Q: What does DFT (PBE) give for tetragonal La2SbF2Br in P4mm, No. 99?
A: The conventional cell volume (Z = 1) is 139.7 Å³ and the volume per atom is 23.28 Å³.

Task: estimate the MACE-MPA-0 (machine-learned potential) result for MnZn13 in C2/m.
Answer: conventional cell volume 418.4 Å³, number of atoms in the cell 28 and volume per atom 14.94 Å³

Task: estimate the r2SCAN meta-GGA result for WNb3C3 in R3m.
Answer: conventional cell volume (hexagonal axes, Z = 3) 254.5 Å³

Task: estimate the EAM (force field) result for rhombohedral Pt3Ag5 in R-3m, No. 166.
Answer: conventional cell volume (hexagonal axes, Z = 3) 372.5 Å³

Task: estimate the r²SCAN+rVV10 result for monoclinic MoTiSe4 in C2/m, No. 12.
Answer: conventional cell volume 253.7 Å³, number of formula units Z 2 and volume per atom 21.14 Å³

Q: What does r2SCAN meta-GGA give for tetragonal YPb in P4/mmm, No. 123?
A: The conventional cell volume (2 atoms) is 56.02 Å³ and the volume per atom is 28.01 Å³.

Task: estimate the DFT-LDA result for aluminum antimonide.
Answer: conventional cell volume (Z = 4) 227.0 Å³ and volume per atom 28.38 Å³

Task: estimate the r2SCAN meta-GGA result for monoclinic K2TiOs3O12 in C2, No. 5.
Answer: conventional cell volume 1040 Å³ and number of formula units Z 4

Q: What does DFT (PBEsol) give for Ti6PtAl2 in P-62m?
A: The conventional cell volume (9 atoms) is 147.5 Å³.

Task: estimate the r2SCAN meta-GGA result for C15 ScIr2 in Fd-3m.
Answer: conventional cell volume (24 atoms) 398.4 Å³

Task: estimate the HSE06 hybrid DFT result for monoclinic MgPtZn in Pm, No. 6.
Answer: conventional cell volume 93.13 Å³ and number of formula units Z 2

Task: estimate the r²SCAN+rVV10 result for monoclinic W3Te2Se4 in C2/c, No. 15.
Answer: conventional cell volume (36 atoms) 811.8 Å³

Task: estimate the DFT (PBEsol) result for rhombohedral Ge5Si9 in R3m, No. 160.
Answer: conventional cell volume (hexagonal axes, 42 atoms) 878.9 Å³ and volume per atom 20.93 Å³

Q: What does r2SCAN meta-GGA give for rhombohedral Ba2PbBiO6 in R-3, No. 148?
A: The conventional cell volume (hexagonal axes) is 485.7 Å³ and the number of formula units Z is 3.

Q: What does r2SCAN meta-GGA give for orthorhombic MgSi2O5 in Cmcm, No. 63?
A: The conventional cell volume (32 atoms) is 302.9 Å³.

Task: estimate the optB88-vdW result for rhombohedral BaPbTi2O6 in R3m, No. 160.
Answer: conventional cell volume (hexagonal axes, 30 atoms) 388.2 Å³

Task: estimate the HSE06 hybrid DFT result for trigonal Pb4Sn2Se5Te in P3m1, No. 156.
Answer: conventional cell volume (12 atoms) 354.5 Å³ and volume per atom 29.54 Å³

Task: estimate the r²SCAN+D4 result for BiThO3(IO3) in Pca21.
Answer: conventional cell volume (72 atoms) 1056 Å³

Q: What does DFT (PBEsol) give for Si3C2Ge in P3m1?
A: The conventional cell volume (12 atoms) is 155.8 Å³ and the volume per atom is 12.98 Å³.

Task: estimate the r2SCAN meta-GGA result for Ti3Co2Cu in P-3m1.
Answer: conventional cell volume (6 atoms) 82.48 Å³

Q: What does r2SCAN meta-GGA give for KAgSe in P63/mmc?
A: The conventional cell volume is 163.6 Å³ and the number of formula units Z is 2.

Q: What does PET-OMat-S (machine-learned potential) give for ErP in Fm-3m (remark: not the ground state)?
A: The conventional cell volume is 176.9 Å³ and the number of atoms in the cell is 8.

Q: What does PET-OMAD-S (machine-learned potential) give for HfNbCSe in P-6m2?
A: The conventional cell volume is 118.7 Å³, the number of atoms in the cell is 8 and the volume per atom is 14.84 Å³.

Q: What does HSE06 hybrid DFT give for Ti2Au2In3Ga in Fmmm?
A: The conventional cell volume is 587.9 Å³ and the number of formula units Z is 4.